DFT results

Crystal & Space group & System & experimental value & Functional & Remark & Result \\
\hline
antiperovskite Sr₃PN & Pm-3m, cubic & - & - & r2SCAN+rVV10 & - & closest Sr–N contact distance 2.52 Å; closest Sr–P contact distance 3.56 Å \\
orthorhombic Ho₅Bi₃ & Pnma, orthorhombic & - & - & r2SCAN+rVV10 & - & average Bader volume of Ho 21.0 Å³; average Bader volume of Bi 40.6 Å³ \\
hexagonal NiSe₂ (nickel diselenide) & P6₃/mmc, hexagonal & - & - & PBEsol+DMFT & - & long-time d-shell moment in the paramagnet (maximum over sites) 0.083 μ_B; largest unscreened (instantaneous) d-shell local moment 1.056 μ_B; ratio of the quasiparticle effective mass to the band mass 1.208 \\
KCa2Ta3O10 & P4/mmm & - & - & r2SCAN & - & E_above_hull 71 meV per atom; energy of cohesion 6.71 eV atom⁻¹; mass density 5.98 g/cc; formation energy per atom including spin-orbit coupling -3.129 eV atom⁻¹ \\
Zr4PdSi & P4/mcc & - & - & r2SCAN & - & bulk modulus K 130 GPa \\
trigonal Cs₃BaHg₂Cl₉ & P-3m1, trigonal & - & - & r2SCAN+rVV10 & - & E_above_hull 52 meV per atom; energy of cohesion 3.06 eV atom⁻¹; mass density 4.19 g/cc; formation energy per atom including spin-orbit coupling -1.865 eV atom⁻¹ \\
BaSn2Te3 & P-3m1 & -1.2% uniaxial strain along [0001] & - & PBEsol & - & strain-induced change in total energy 0.620 meV per atom; longitudinal stress in uniaxial tension (+) or compression (−) -0.446 GPa \\
w-aluminum nitride & - & - & refractive index = 2.15 (infrared), electronic permittivity = 4.6 & r2SCAN shifted to the HSE06 gap & - & RI (long-wavelength limit) 1.99; ion-clamped dielectric constant 3.97; n at 589 nm 2.03; Δn(λ → ∞) 0.037; optical birefringence at 589 nm 0.040; Abbe number Vd 45 \\
orthorhombic BaAl₄O₇ & Pmn2₁, orthorhombic & Oᵢ defect & - & r2SCAN with HSE06 band edges & further charges may be stable & trap level Et − Ev (+/0) 0.97 eV; trap depth Ec − Et (+/0) 5.09 eV; trap level Et − Ev (0/−) 2.52 eV; trap depth Ec − Et (0/−) 3.54 eV; trap level Et − Ev (−/2−) 2.71 eV; trap depth Ec − Et (−/2−) 3.35 eV \\
film of Li(110) on Zr₂Ni(211) & - & - & - & r2SCAN+rVV10 & - & interface separation energy 1.80 J/m²; shortest interatomic distance across the interface 2.45 Å; contact potential -0.739 eV \\
Ba2TiSe4 & I4/mmm & (100) surface, 12.3 Å film & - & r2SCAN & doubtful: the cell's symmetry or starting geometry may have kept it from a lower structure & E_vac − E_VBM 4.40 eV \\
cubic ordered Mg₀.₇₅Zn₀.₂₅Po & P-43m, cubic & - & - & HSE06 & - & computed min. direct gap 1.46 eV; computed Eg (with SOC) 0.63 eV; computed Eg^dir (with SOC) 0.63 eV \\
orthorhombic Cr₂SnSe₅ & Cmc2₁, orthorhombic & - & - & r2SCAN+rVV10 & - & max. atomic moment 2.90 μ_B; saturation magnetic polarisation Js 0.00 T; energy by which FM order is favored over the best competing order -9 meV per magnetic atom \\
triclinic ZnCoGe₂O₆ & P-1, triclinic & - & - & r2SCAN+U shifted to the HSE06 gap & - & RI (long-wavelength limit) 1.90; ion-clamped dielectric constant 3.60; n at 589 nm 1.93; Δn(λ → ∞) 0.035; optical birefringence at 589 nm 0.035; Abbe number Vd 32 \\
tetragonal ZnCuS₂ & P-4m2, tetragonal & - & - & PBEsol & doubtful: the cell and its end members may not have kept one structure & ΔH_mix relative to ZnS (F-43m) and CuS (F-43m) 49.29 meV per atom \\
monoclinic Pd₈SiSb₂ & C2/m, monoclinic & - & - & r2SCAN & - & intraband plasma frequency 4.21 eV; Fermi velocity vF (rms) 6.26 ×10⁵ m/s; ρ·λ 18.9 ×10⁻¹⁶ Ω m²; min. plasma freq. 3.01 eV; largest principal plasma frequency 5.19 eV; electrical resistivity times electron mean free path (ρ·λ) for transport along the best axis 13.5 ×10⁻¹⁶ Ω m² \\